Simulation summary

| crystal | symmetry | system | theory | remark | result |
|---|---|---|---|---|---|
| K₃Ni₂O₄ (potassium nickel oxide) | Cmcm | temperature: 300 | Boltzmann equation in r2SCAN+U | - | mean width of the phonons, as a share of their frequency, at 300 K by the Boltzmann equation in r2SCAN+U 2.63 %; share of the lattice thermal conductivity that is tunnelling between modes at 300 K by the Boltzmann equation in r2SCAN+U 12.89 % |
| wurtzite GaN | P63mc | Sr on Ga's site, in the growth that favours it most | r2SCAN with HSE06 band edges | further charges may be stable | formation energy with Fermi level at valence band top (charge 0) 4.50 eV; formation energy with Fermi level at valence band top (charge -1) 5.42 eV |
| Fe-Ni-Al compound FeNi₁₄Al | Amm2 | - | r2SCAN meta-GGA | - | mean Bader basin volume (Fe) 11.0 Å³; mean Bader basin volume (Ni) 11.1 Å³; mean Bader basin volume (Al) 4.9 Å³ |
| monoclinic Ga₂O₃ | - | zirconium substituting for gallium next to calcium substituting for gallium | PBE0 | - | transition level above valence band (+1/0) 0.87 eV |
| PbPtO₄ (lead platinum oxide) | Cmmm | on the lattice of SnPtO4 | r2SCAN+rVV10 | - | density of states within about 0.2 eV of the Fermi level 0.101 states/eV per atom |
| Cs₂RbTl₃I₆ (cesium rubidium thallium iodide) | C2/m | - | r2SCAN+rVV10 | - | electrons per atom (filled shells, Cs 5p) 6.0; band centre from the valence band top (filled shells, Cs 5p) -7.37 eV; electrons per atom (filled shells, Rb 4p) 6.0; band centre from the valence band top (filled shells, Rb 4p) -9.98 eV; electrons per atom (filled shells, Tl 6s) 2.0; band centre from the valence band top (filled shells, Tl 6s) -3.62 eV |
| YSc2MgO | P4/mmm | - | r2SCAN meta-GGA | - | reflectance (450 nm) 48 %; reflectance (550 nm) 54 %; reflectance (633 nm) 50 %; reflectance (650 nm) 50 % |
| Cu₂WO₆ (copper tungsten oxide) | P1 | - | r2SCAN meta-GGA | - | theoretical least direct gap 0.40 eV |
| Hf₂(CN₂)N₂ | P-3m1 | - | r2SCAN meta-GGA | - | density 8.22 g/cm³; energy above competing phases -38 meV/atom; cohesive energy 6.96 eV/atom |
| CaCu₃Co₂Ge₂O₁₂ | Pn-3 | - | r2SCAN meta-GGA | - | largest atomic moment 0.53 μB; magnetisation 0.06 T; size of the spin polarisation at Fermi level 70 %; lead of parallel spins over the best other order 123.7 meV per magnetic atom |
| MnCuSn₂S₆ (manganese copper tin sulfide) | Pm | - | rMS-RPBEl | - | density of states within about 0.4 eV of the Fermi level 0.220 states/eV per atom; spin polarisation near the Fermi level 25.48 %; largest spin moment on one atom 4.096 μB |
| Pd-In compound Pd₆In | R-3 | - | PET-OMat-S (machine-learned potential) | - | volume 16.1 Å³/atom |
| TaNbPd₂B₂ (tantalum niobium palladium boride) | Amm2 | - | r2SCAN meta-GGA | - | plasma frequency 4.35 eV; rms Fermi velocity 4.62 ×10⁵ m/s; resistivity times mean free path 13.4 ×10⁻¹⁶ Ω m²; lowest plasma frequency 2.76 eV; highest plasma frequency 4.98 eV; resistivity times mean free path along best axis 10.4 ×10⁻¹⁶ Ω m² |
| Ac₂SbH₃ | C2/m | - | r2SCAN meta-GGA | - | band centre from the valence band top (filled shells, Sb 5p) -1.16 eV; electrons per atom (filled shells, H 1s) 1.1; band centre from the valence band top (filled shells, H 1s) -3.41 eV |
| Mn-Fe-Pt compound MnFe₂Pt₅ | Cmmm | - | r2SCAN with spin–orbit coupling | - | magnetic anisotropy constant 3.78 MJ/m³; magnetic anisotropy energy 0.91 meV per magnetic atom |
| SrFe2Si2 | I4/mmm | - | r2SCAN meta-GGA | - | shear modulus 58 GPa; Young's modulus 138 GPa |
| KAg₃CdC₆N₆ | P312 | +1% biaxial strain in the (0001) plane | r2SCAN meta-GGA | - | volume 20.1 Å³/atom |
| CuY₂ScN (copper yttrium scandium nitride) | P4/mmm | - | DFT (PBEsol) | - | resistivity times mean free path, ρλ (in the basal plane) 18.09 10⁻¹⁶ Ω m²; resistivity times mean free path, ρλ (along c) 16.36 10⁻¹⁶ Ω m²; Poisson's ratio (Hill average) 0.243; longitudinal speed of sound in a polycrystal 5.822 km/s; transverse speed of sound in a polycrystal 3.391 km/s; elastic Debye temperature 418.7 K |
| Mg2HfGe3O10 | Cm | - | DFT (PBEsol) | - | mean electronic relative permittivity 3.903; long-wavelength refractive index (mean over directions) 1.976 |
| CuGa2(SeO3)4 | P21/c | - | r2SCAN+rVV10 | - | bulk modulus 30 GPa |
| BaAgBr₃ (barium silver bromide) | C2/m | - | r2SCAN+rVV10 | - | mean Bader charge (Ag) 0.49 e; mean Bader charge (Ba) 1.57 e; mean Bader charge (Br) -0.69 e |
| C₉H₆N₂S | P-1 | - | r2SCAN+rVV10 shifted to the HSE06 gap | - | refractive index at 589 nm (at 40° from a) 1.59; refractive index at 589 nm (at 41° from b) 2.03; refractive index at 589 nm (along c) 2.93 |
| ScRhIn | P-62m | - | r2SCAN meta-GGA | - | states at the Fermi level per eV per atom of its element (Sc 3d) 0.70; states at the Fermi level per eV per atom of its element (Rh 4d) 0.44; states at the Fermi level per eV per atom of its element (In 5s) 0.029; states at the Fermi level per eV per atom of its element (In 5p) 0.57 |
| Sc₂GaAl₂N₅ (scandium gallium aluminum nitride) | I-4m2 | - | r2SCAN meta-GGA | - | hole mass (harmonic mean over directions) 1.286 m_e |